{"formula": "CaCu2In", "sg": "Pmma", "case": "(001) surface, 7.2 Å film", "xc": "r²SCAN", "WF [eV]": 3.73}
{"formula": "Ga₄NP₂Sb", "sg": "P3m1", "case": "-1% uniaxial deformation along [11̄00]", "xc": "MACE-MPA-0 (machine-learned potential)", "minimum optical phonon frequency ω_min at the Γ point (imaginary modes negative) [cm⁻¹]": 40.98}
{"formula": "UBaK₂I₈", "sg": "P2/m", "xc": "r²SCAN+U", "spin splitting between the valence band edges [eV]": 0.01, "absolute difference between majority- and minority-spin CBM energies [eV]": 1.18}
{"formula": "AlIr₂HfCa", "sg": "I4̄m2", "xc": "r²SCAN", "atomic volume [Å^3/atom]": 20.0}
{"formula": "In₂P₃N₅", "sg": "I4̄m2", "case": "2 GPa", "xc": "HSE", "atomic volume [Å^3/atom]": 12.3}
{"formula": "USbS", "sg": "P4/nmm", "xc": "r²SCAN", "absolute local spin moment on U including SOC [μ_B]": 2.38, "net spin magnetisation including spin-orbit coupling [μB per formula unit]": 2.68}
{"formula": "Nb₂Mg₂O₇", "sg": "C2/m", "case": "positive charge carriers (holes)", "xc": "HSE06 with spin–orbit coupling", "Seebeck coefficient (1e+18 cm⁻³ doping, 900 K) [μV/K]": 757, "Seebeck coefficient (1e+19 cm⁻³ doping, 900 K) [μV/K]": 559, "Seebeck coefficient (1e+20 cm⁻³ doping, 900 K) [μV/K]": 362, "Seebeck coefficient (1e+21 cm⁻³ doping, 900 K) [μV/K]": 179}
{"formula": "LiSbS₂", "sg": "Pnma", "xc": "HSE06+D3(BJ)", "atomic volume [Å^3/atom]": 20.5}
{"formula": "ZrSrSe₃", "sg": "Pnma", "xc": "r²SCAN", "total magnetic moment per atom [μB per atom]": 0.00}
{"formula": "CoCaP₂O₇", "sg": "P1̄", "xc": "r²SCAN+U", "single-crystal elastic constant C11 [GPa]": 78.3, "single-crystal elastic constant C12 [GPa]": 69.2, "single-crystal elastic constant C13 [GPa]": 51.8, "single-crystal elastic constant C22 [GPa]": 162, "single-crystal elastic constant C23 [GPa]": 52.4, "single-crystal elastic constant C33 [GPa]": 190}
{"formula": "Nb6Co16Si7", "sg": "Fm-3m", "xc": "r²SCAN", "G-modulus [GPa]": 133, "elastic modulus [GPa]": 335, "Poisson ratio": 0.26, "mass density [g/cm^3]": 8.10, "incompressibility K [GPa]": 229, "universal elastic anisotropy (AU)": 0.00}
{"formula": "Np₂UCs₂Se₆", "sg": "C2/m", "xc": "r²SCAN+rVV10", "calculated smallest valence-to-conduction band separation at the same k-point [eV]": 0.68, "calculated band gap in the presence of spin-orbit coupling [eV]": 0.49}
{"formula": "Hf₄C₃As", "sg": "P6₃/mmc", "xc": "r²SCAN", "remark": "metallic, and in good metals electrons carry most of the heat", "B/G": 1.38, "P-wave velocity VP [km/s]": 5.82, "sound velocity vT (shear mode) [km/s]": 3.53, "average sound velocity [km/s]": 3.90, "ΘD [K]": 481, "minimum lattice thermal conductivity [W/m·K]": 1.2}
{"formula": "hafnium(0001) deposited on Hf-terminated strontium hafnate (101)", "xc": "r²SCAN+rVV10", "interfacial distance [Å]": 2.21}
{"formula": "Cs₂SiTeSeS", "sg": "C2/m", "xc": "r²SCAN+rVV10", "Vzz at the S nucleus [×10²¹ V/m²]": -12.7, "EFG asymmetry (S)": 0.53, "absolute value of the nuclear quadrupole coupling constant of sulfur [MHz]": 21.3, "frequency of the uppermost S NQR line [MHz]": 11.1}
{"formula": "Co₄La₃Si₄", "sg": "I4̄3m", "xc": "r²SCAN", "G-modulus [GPa]": 64.5, "elastic modulus [GPa]": 161, "Poisson ratio": 0.24, "mass density [g/cm^3]": 6.50, "incompressibility K [GPa]": 104, "universal elastic anisotropy (AU)": 0.09}